DFT results

an optimally tuned hybrid with spin-orbit coupling predicts that Al1 Si1 Te1 (R-3m, no. 166) has a calculated band gap of 1.58 eV.